Calculated properties

When AgCuIn₂Te₄ in No. 82 is calculated with HSEsol, the unit cell volume (16 atoms) is 497.0 Å³. We ran PBEsol on NaRe₂O₆ in No. 123 and found that its cell volume is 109.0 Å³ and its number of formula units Z is 1. When Ba₂LuInS₅ in No. 36 is calculated with r2SCAN+rVV10, the unit-cell volume is 939.6 Å³ and the number of formula units Z is 4. We ran r2SCAN+D3(BJ) on BiAlSb₂Te₆ in No. 160 and found that its cell volume V (hexagonal axes) is 954.0 Å³ and its number of atoms in the cell is 30.